DFT results

r2SCAN run on monoclinic barium uranium oxide (Ba3UO6) [P2_1/c, no. 14] finished: E_form = -3.29 eV per atom [measured: Ba3UO6 (phase not stated): formation enthalpy -3210.4 kJ/mol (298.15 K, solution calorimetry)]